First-principles data

[phonons alone in r²SCAN, at 300 K] MgPd2Cd2 (I4/mmm): mean free path of electrons at 300 K in r2SCAN = 15.3 nm
[phonons alone in r²SCAN, at 300 K] Al1 Ga1 (Cmc2₁, No. 36): mean free path of electrons at 300 K in r2SCAN = 17.3 nm
[phonons alone in r²SCAN, at 300 K] HoZn (Pm-3m): mean free path of electrons at 300 K in r2SCAN = 2.7 nm
[phonons alone in r²SCAN, at 300 K] Mo1 P4 V3 (P6̄m2, No. 187): mean free path of electrons at 300 K in r2SCAN = 8.6 nm
[phonons alone in r²SCAN, at 300 K] Ir2 Mg1 Si1 (Fm3̄m, No. 225): mean free path of electrons at 300 K in r2SCAN = 67.0 nm
[phonons alone in r²SCAN, at 300 K] Ba2 H4 Rh1 (I4/mmm, No. 139): mean free path of electrons at 300 K in r2SCAN = 12.8 nm